At the DFT (r2SCAN) level, InZn$_{3}$Au$_{12}$ (P4/mmm, tetragonal) shows a number of 5p electrons per indium atom in filled states of 2.5 and a normalized first moment of the occupied In 5p projected density of states about E$_{F}$ of -4.28 eV. At the DFT (r2SCAN) level, melilite-type ZnSr$_{2}$Ge$_{2}$OS$_{6}$ shows a number of 3d electrons per zinc atom in filled states of 10, a normalized first moment of the occupied Zn 3d projected density of states about the VBM of -5.64 eV, a number of 4s electrons per germanium atom in filled states of 1.0, a normalized first moment of the occupied Ge 4s projected density of states about the VBM of -9.39 eV, a number of 4p electrons per germanium atom in filled states of 1.8 and a normalized first moment of the occupied Ge 4p projected density of states about the VBM of -5.52 eV. According to DFT (r2SCAN), InPtNiTi (F-43m, cubic) has a number of 5s electrons per indium atom in filled states of 1.2, a normalized first moment of the occupied In 5s projected density of states about E$_{F}$ of -7.06 eV, a number of 5p electrons per indium atom in filled states of 2.6 and a normalized first moment of the occupied In 5p projected density of states about E$_{F}$ of -3.84 eV. At the DFT (r2SCAN) level, CoFeV$_{6}$ (Pm-3, cubic) shows a number of 3d electrons per vanadium atom in filled states of 4.0, a normalized first moment of the occupied V 3d projected density of states about E$_{F}$ of -1.79 eV, a number of 3d electrons per iron atom in filled states of 6.8, a normalized first moment of the occupied Fe 3d projected density of states about E$_{F}$ of -2.23 eV, a number of 3d electrons per cobalt atom in filled states of 7.8 and a normalized first moment of the occupied Co 3d projected density of states about E$_{F}$ of -2.23 eV. At the DFT (r2SCAN) level, La2ZnAl (Fm-3m) shows a number of 5d electrons per lanthanum atom in filled states of 2.4, a normalized first moment of the occupied La 5d projected density of states about E$_{F}$ of -1.64 eV, a number of 4f electrons per lanthanum atom in filled states of 0.1, a normalized first moment of the occupied La 4f projected density of states about E$_{F}$ of -0.88 eV, a number of 3d electrons per zinc atom in filled states of 10 and a normalized first moment of the occupied Zn 3d projected density of states about E$_{F}$ of -7.18 eV. At the r2SCAN+rVV10 level, Ag$_{3}$Cr(NH$_{3}$)$_{6}$(CN)$_{6}$·2H$_{2}$O (P-1, triclinic) shows a number of 2p electrons per oxygen atom in filled states of 5.0, a normalized first moment of the occupied O 2p projected density of states about the VBM of -4.67 eV, a number of 2p electrons per nitrogen atom in filled states of 4.0, a normalized first moment of the occupied N 2p projected density of states about the VBM of -4.81 eV, a number of 1s electrons per hydrogen atom in filled states of 0.4 and a normalized first moment of the occupied H 1s projected density of states about the VBM of -7.45 eV. At the DFT (r2SCAN) level, Sc6Si2BiSe3 (C2/m) shows a number of 6p electrons per bismuth atom in filled states of 3.9, a normalized first moment of the occupied Bi 6p projected density of states about E$_{F}$ of -2.71 eV, a number of 4p electrons per selenium atom in filled states of 4.8 and a normalized first moment of the occupied Se 4p projected density of states about E$_{F}$ of -4.51 eV. According to r2SCAN+rVV10, Tl2MgCl3F (Immm) has a number of 2p electrons per fluorine atom in filled states of 5.8 and a normalized first moment of the occupied F 2p projected density of states about the VBM of -3.72 eV. According to r2SCAN+rVV10, Cs1 I4 Tl1 (P21/c) has a number of 5p electrons per cesium atom in filled states of 6.0, a normalized first moment of the occupied Cs 5p projected density of states about the VBM of -7.56 eV, a number of 6s electrons per thallium atom in filled states of 1.3, a normalized first moment of the occupied Tl 6s projected density of states about the VBM of -6.19 eV, a number of 6p electrons per thallium atom in filled states of 1.6 and a number of 5p electrons per iodine atom in filled states of 5.3. At the DFT (r2SCAN) level, ScNb4Ru5 (P4/mmm) shows a number of 3d electrons per scandium atom in filled states of 1.8, a normalized first moment of the occupied Sc 3d projected density of states about E$_{F}$ of -2.67 eV, a number of 4d electrons per niobium atom in filled states of 4.0, a normalized first moment of the occupied Nb 4d projected density of states about E$_{F}$ of -3.49 eV, a number of 4d electrons per ruthenium atom in filled states of 7.3 and a normalized first moment of the occupied Ru 4d projected density of states about E$_{F}$ of -3.33 eV. According to DFT (r2SCAN), Au4SnSb (P1) has a number of 5d electrons per gold atom in filled states of 9.7, a normalized first moment of the occupied Au 5d projected density of states about E$_{F}$ of -4.64 eV, a number of 5s electrons per tin atom in filled states of 1.7, a normalized first moment of the occupied Sn 5s projected density of states about E$_{F}$ of -7.29 eV, a number of 5p electrons per tin atom in filled states of 2.7 and a normalized first moment of the occupied Sn 5p projected density of states about E$_{F}$ of -3.66 eV. According to DFT (r2SCAN), TiBiSe$_{2}$ (P2/c, monoclinic) has a number of 6s electrons per bismuth atom in filled states of 1.9, a normalized first moment of the occupied Bi 6s projected density of states about E$_{F}$ of -10.98 eV, a number of 6p electrons per bismuth atom in filled states of 2.8, a normalized first moment of the occupied Bi 6p projected density of states about E$_{F}$ of -2.87 eV, a number of 3d electrons per titanium atom in filled states of 2.8 and a normalized first moment of the occupied Ti 3d projected density of states about E$_{F}$ of -2.81 eV. According to r2SCAN+rVV10, Ba5Cd2Sb4O2 (C2/m) has a number of 5p electrons per barium atom in filled states of 5.9, a normalized first moment of the occupied Ba 5p projected density of states about the VBM of -13.29 eV, a number of 4d electrons per cadmium atom in filled states of 10, a normalized first moment of the occupied Cd 4d projected density of states about the VBM of -9.25 eV, a number of 5s electrons per antimony atom in filled states of 1.8 and a normalized first moment of the occupied Sb 5s projected density of states about the VBM of -8.99 eV. At the r2SCAN+rVV10 level, C$_{14}$H$_{16}$CuN$_{2}$O$_{6}$ (P-1, triclinic) shows a number of 2p electrons per carbon atom in filled states of 2.7, a normalized first moment of the occupied C 2p projected density of states about the VBM of -5.59 eV, a number of 2p electrons per oxygen atom in filled states of 4.7 and a normalized first moment of the occupied O 2p projected density of states about the VBM of -4.24 eV. At the r2SCAN+rVV10 level, Rb2SiTe3 (C2/m) shows a number of 4p electrons per rubidium atom in filled states of 6.0, a normalized first moment of the occupied Rb 4p projected density of states about the VBM of -10.97 eV, a number of 3p electrons per silicon atom in filled states of 2.5, a number of 5s electrons per tellurium atom in filled states of 1.8, a normalized first moment of the occupied Te 5s projected density of states about the VBM of -10.16 eV and a number of 5p electrons per tellurium atom in filled states of 4.7. According to r2SCAN+rVV10, C$_{21}$H$_{16}$Cl$_{2}$O (P-1, triclinic) has a number of 2p electrons per carbon atom in filled states of 2.8, a normalized first moment of the occupied C 2p projected density of states about the VBM of -5.17 eV, a number of 1s electrons per hydrogen atom in filled states of 0.7, a normalized first moment of the occupied H 1s projected density of states about the VBM of -5.76 eV, a number of 2p electrons per oxygen atom in filled states of 4.6 and a normalized first moment of the occupied O 2p projected density of states about the VBM of -3.05 eV.